Simulation summary

DFT-r2SCAN predicts that Sc6GaSn2 in P-62m has an avg. Im ε_inter for λ from 800 to 2500 nm of 18. DFT-r2SCAN gives Hf2Pd3Cu3 in R32 an avg. Im ε_inter for λ from 800 to 2500 nm of 9.8.